Computed values

[EAM (force field)] tetragonal FePt2Ti (I4/mmm, no. 139) (remark: without LO-TO splitting): highest zone-center phonon frequency = 275 cm⁻¹
[DFT (PBEsol)] tetragonal IrMg2Pt9 (P4/mmm, no. 123) (remark: without LO-TO splitting): highest zone-center phonon frequency = 294 cm⁻¹
[GFN1-xTB (tight binding)] tetragonal N4Ti4Zr (I4/m, no. 87), -4.5% biaxial strain in the (001) plane (remark: without LO-TO splitting): highest zone-center phonon frequency = 631 cm⁻¹
[r2SCAN meta-GGA] L12 Pd3Ti (remark: without LO-TO splitting): highest zone-center phonon frequency = 214 cm⁻¹